DFT-r2SCAN predicts that La2Cu2Au3 [Cmcm, No. 63] has an absorption of a small sphere in water (400 to 700 nm) of 23 μm²/μm³ and an absorption of a small sphere in water (700 to 1350 nm) of 5.4 μm²/μm³. DFT-r2SCAN predicts that the (001) facet of lithium titanyl arsenate (LiTiO(AsO4)) [Pnma, No. 62] has a surface ionization energy of 7.08 eV. r2SCAN+rVV10 gives Tl5CmS4 [C2/m, No. 12] an energy above hull of 17 meV/atom, a cohesive energy of 3.70 eV/atom, a density of 8.10 g/cm³, a net moment of 0.00 μB per formula unit and a formation energy with spin-orbit coupling of -0.819 eV/atom. r2SCAN+rVV10 gives Ca3BiSb [Pmmn, No. 59] a gap slope with pressure of -54.3 meV/GPa, a calculated gap slope with log volume of 1.90 eV, a calculated least direct gap slope with log volume of 1.99 eV and a hydrostatic bulk modulus of 34.9 GPa. DFT-HSE06 gives Cs2Sn2Te5 [C2/c] a calculated least direct gap of 1.66 eV. r2SCAN+D3(BJ)+SOC predicts that ZnZr3N4 [I4/mmm, No. 139] has a density of states within about 0.2 eV of the Fermi level of 0.227 states/eV per atom. DFT (LDA) predicts that CdAlSbSe [R3m, No. 160] has a lowest optical phonon at the zone centre (negative if imaginary) of 42.30 cm⁻¹. DFT-r2SCAN predicts that Hf2MnRu [Fm-3m] has an interband ε2 (3 eV) of 21 and an interband ε2 (5 eV) of 11. Eliashberg theory (on r2SCAN's linear response, with PBEsol's spin-orbit correction) predicts that WRu7 [P-6m2, No. 187] has a Sommerfeld coefficient γ in r2SCAN, with any correction for spin-orbit coupling of 23.56 mJ/(mol K²), a superconducting temperature by anisotropic Eliashberg theory in r2SCAN, with any correction for spin-orbit coupling of 1.8 K, an electron-phonon coupling λ of 0.50, a superconducting temperature by isotropic Eliashberg theory in r2SCAN, with any correction for spin-orbit coupling of 1.7 K, a spread of the superconducting gap over the Fermi surface in r2SCAN, with any correction for spin-orbit coupling of 46 % and a London penetration depth without defects in r2SCAN, with any correction for spin-orbit coupling of 42 nm. r2SCAN + SOC gives Cu2HfS3 [P21/m] (remark: The undoped crystal's own electrons and holes change the coefficient by 10 μV/K or more up to 10¹⁸ per cm³ at 600 K and up to 10¹⁹ at 900 K, and the second set's often at heavier doping and lower temperature too. Those values hang on the gap, and on giving electrons and holes the same relaxation time. r2SCAN usually makes a gap too narrow) a undoped Seebeck coefficient (best conducting, 600 K) of -78 μV/K, a undoped Seebeck coefficient (best conducting, 900 K) of -115 μV/K, a undoped Seebeck coefficient (second, 600 K) of 408 μV/K, a undoped Seebeck coefficient (second, 900 K) of 313 μV/K, a undoped Seebeck coefficient (third, 600 K) of 543 μV/K and a undoped Seebeck coefficient (third, 900 K) of 502 μV/K. DFT-r2SCAN predicts that Ti2Tl3 [Fdd2, No. 43] (shear strain of +3.6% between the [001] and [010] directions) has a mean distance to the nearest neighbour of 2.911 Å and a shortest distance from Tl to its first shell of neighbours of 2.893 Å. r2SCAN+D3(BJ) gives AuO2F6 [P-1] (at 1 GPa) a lowest optical phonon at the zone centre (negative if imaginary) of 95.52 cm⁻¹. DFT-PBEsol predicts that AgCuGa [P-6m2] has an elastic Debye temperature of 280.7 K. DFT-PBEsol predicts that ZrPtSn [F-43m] (-3% uniaxial strain along [001]) (remark: without LO-TO splitting) has a highest zone-center phonon frequency of 211 cm⁻¹. DFT-r2SCAN predicts that La2Rh3AuGa4 [P-4m2, No. 115] has an interband ε2 (0.5 eV) of 73, an interband ε2 (0.75 eV) of 51, an interband ε2 (1 eV) of 33, an interband ε2 (1.25 eV) of 22, an interband ε2 (1.5 eV) of 16 and an interband ε2 (2 eV) of 17. r2SCAN+rVV10 shifted to the HSE06 gap predicts that C4H8N2O5 [Pnma] has an onset of direct absorption at 1 per μm of 5.76 eV, a calculated onset above band gap of 0.15 eV, an onset of direct absorption at 10 per μm of 6.00 eV, a direct absorption at 589 nm of 0.00 per μm and an efficiency of an ideal solar cell 0.5 μm thick by direct absorption of 0.0 %. DFT-r2SCAN predicts that the monoclinic gadolinium orthosilicate(100) surface (O-terminated, with Gd, O and SiO beneath) has a surface energy of 0.85 J/m². r2SCAN+rVV10 and r2SCAN gives TlYTe2 [R-3m, No. 166] a strongest infrared line of 130 cm-1, a strongest infrared line's intensity of 646 km/mol, a total infrared intensity of 935 km/mol and a highest polar longitudinal frequency of 195 cm-1. DFT-HSE06 predicts that cadmium orthoborate (Cd3(BO3)2) [P-1, No. 2] has a calculated least direct gap of 3.62 eV. DFT-r2SCAN predicts that ThOsH6 [R-3m, No. 166] has a field gradient Vzz (Th) of 14.5 ×10²¹ V/m², a field gradient's asymmetry (Th) of 0.00, a quadrupole coupling size (Th) of 1090 MHz, a highest NQR line (Th) of 327 MHz, a field gradient Vzz (H) of 1.11 ×10²¹ V/m² and a field gradient's asymmetry (H) of 0.37. DFT (LDA) gives an ultrathin sheet of MgSnO2 [Pmm2, No. 25] (2 monolayers) a cleavage energy of 0.32 J/m². DFT-r2SCAN predicts that Sr2NiPdP2 [P-6m2, No. 187] has a states at the Fermi level per eV per atom of its element (Sr 4d) of 0.20, a states at the Fermi level per eV per atom of its element (Ni 3d) of 1.35, a states at the Fermi level per eV per atom of its element (Pd 4d) of 0.32 and a states at the Fermi level per eV per atom of its element (P 3p) of 0.53. r2SCAN+rVV10 predicts that CsBeMnSe3 [Cmcm, No. 63] has a nearest neighbours (Be–Se) of 2.23 Å, a nearest neighbours (Mn–Se) of 2.58 Å and a nearest neighbours (Cs–Se) of 3.55 Å. r2SCAN+SOC gives FrLuSe2 [R-3m, No. 166] (biaxially strained by +0.8% in the (10-10) plane) a volume of 32.3 Å³ per atom.